First-principles data

With r2SCAN+rVV10, we obtain for Ni(110) (Fm-3m)/CdS(11-20) (P63mc) a shortest distance across of 2.23 Å and an interface dipole of 0.0266 eV. With r2SCAN, we obtain for Ba7Zr(BO3)6 in R-3, #148 (at T = 300 K) a lattice thermal conductivity within one 100 nm grain (a) of 0.85 W/(m K), a lattice thermal conductivity within one 100 nm grain (b) of 0.85 W/(m K) and a lattice thermal conductivity within one 100 nm grain (c) of 1.0 W/(m K). Calculations on SrCaO2 in P4/mmm, #123 with r2SCAN0 yield a theoretical band gap of 6.0 eV. Calculations on a sheet of Hf3S2SeTe3 in P31m (1 layer) with r2SCAN+rVV10 (remark: doubtful: it includes the strain energy of another functional's geometry) yield an energy of formation of -1.3 eV per atom.